First-principles data

r2SCAN0 gives Rb2TiClBr5 in No. 107 (with the lattice vectors of Rb2ZrClBr5) an absorption edge at α = 10 μm⁻¹ of 4.096 eV, a R at 589 nm of 9.339 %, a refractive index n (λ = 589 nm) of 1.880, a k at 589 nm of 0.000, a refractive index n (λ = 193 nm) of 1.403 and a k at 193 nm of 0.930.
SOGGA predicts that α-PbO2-type SnO2 in No. 60 (biaxially strained by -4.5% in the (100) plane, cell otherwise fixed) has an absorption edge at α = 10 μm⁻¹ of 4.045 eV, a R at 589 nm of 14.06 %, a refractive index n (λ = 589 nm) of 2.200, a k at 589 nm of 0.006, a refractive index n (λ = 193 nm) of 2.401 and a k at 193 nm of 0.622. Experiment gives unstrained SnO2 (cassiterite, P42/mnm) a refractive index of 1.9968 (at 589 nm, anisotropic crystal).
LAK gives Sr3WO6 in No. 12 an absorption edge at α = 10 μm⁻¹ of 4.217 eV, a R at 589 nm of 12.72 %, a refractive index n (λ = 589 nm) of 2.109, a k at 589 nm of 0.000, a refractive index n (λ = 193 nm) of 1.732 and a k at 193 nm of 0.615.
rVV10 gives Xe in No. 229 (0.5 GPa) an absorption edge at α = 10 μm⁻¹ of 6.658 eV, a R at 589 nm of 7.288 %, a refractive index n (λ = 589 nm) of 1.740, a k at 589 nm of 0.000, a refractive index n (λ = 193 nm) of 2.251 and a k at 193 nm of 0.126. Experiment gives Xe (solid, Fm-3m) at ambient pressure a refractive index of 1.49 (40 K).
r2SCAN-L gives SrAsH in No. 160 (under biaxial strain of -1.5% in the (0001) plane) an absorption edge at α = 10 μm⁻¹ of 2.042 eV, a R at 589 nm of 29.21 %, a refractive index n (λ = 589 nm) of 3.253, a k at 589 nm of 0.540, a refractive index n (λ = 193 nm) of 1.743 and a k at 193 nm of 1.853.
BEEF-vdW predicts that Bi3SbSe2Te4 in No. 6 has an absorption edge at α = 10 μm⁻¹ of 1.267 eV, a R at 589 nm of 63.67 %, a refractive index n (λ = 589 nm) of 5.838, a refractive index n (λ = 193 nm) of 1.299 and a k at 193 nm of 0.861.
r2SCAN+rVV10 gives Mg2Ge5ZnO8 in No. 99 (1.5 GPa) an absorption edge at α = 10 μm⁻¹ of 2.971 eV, a R at 589 nm of 21.60 %, a refractive index n (λ = 589 nm) of 2.728, a k at 589 nm of 0.143, a refractive index n (λ = 193 nm) of 1.686 and a k at 193 nm of 1.279.
r2SCAN predicts that wurtzite-derived Mg2PN3 (-0.75% [001] uniaxial strain) has an absorption edge at α = 10 μm⁻¹ of 5.674 eV, a R at 589 nm of 11.50 %, a refractive index n (λ = 589 nm) of 2.026, a k at 589 nm of 0.000, a refractive index n (λ = 193 nm) of 2.683 and a k at 193 nm of 0.492.